Computed values

compound  space group  case  method  result
M-LiTa<sub>3</sub>O<sub>8</sub>  -  partner: Ag(001), face: (1 1 0)  r2SCAN  work of adhesion at the interface with Ag(001) calculated with the r2SCAN functional 0.19 J/m^2; W<sub>ad</sub>/W<sub>coh</sub> with Ag(001) (r2SCAN) 0.10; r2SCAN interface energy with Ag(001) 1.81 J/m^2
Pd<sub>3</sub>CrTe<sub>8</sub>  C2/m  -  r2SCAN+rVV10  largest sphere-integrated spin magnetic moment 3.01 μ_B
LiAgCdSiSe<sub>3</sub>Te  P1  -  HSE06  lowest q = 0 optical phonon frequency ν<sub>opt</sub> (minus sign if imaginary) 39.35 cm-1
La<sub>2</sub>Ag<sub>6</sub>Zn  P-3m1  -  r2SCAN  unscreened Drude plasma energy 4.27 eV; minimum Drude plasma frequency over polarization directions 4.11 eV; lowest volume plasmon energy E<sub>p</sub> 9.90 eV; plasmonic quality factor −ε<sub>1</sub>/ε<sub>2</sub> at 633 nm 1.1; solar-weighted absorptance of an optically thick sample 33 %; visible light transmission (VLT) through a 10 nm film 38 %
TlBH<sub>4</sub>  Imm2  -  r2SCAN shifted to the HSE06 gap  static refractive index n(0) 1.92; optical dielectric constant 3.68; 589 nm refractive index 1.97; long-wavelength refractive-index anisotropy 0.038; birefringence at 589 nm 0.044; ν<sub>d</sub> 23
Mg<sub>2</sub>CdZnO<sub>4</sub>  I-42m  T = 600 K  r2SCAN  phonon frequency below which 50% of the heat is carried 71 cm-1; phonon frequency below which 90% of the heat is carried 245 cm-1
Y<sub>3</sub>Ni<sub>2</sub>Ga<sub>7</sub> (131) surface  Cmmm  NSP calculation  r2SCAN  workfunction 3.86 eV
SrCaAu<sub>2</sub>Sb<sub>2</sub>  P-3m1  -  r2SCAN+rVV10  average Bader charge of Sr 1.45 e; average Bader charge of Ca 1.47 e; average Bader charge of Au -0.91 e; average Bader charge of Sb -0.54 e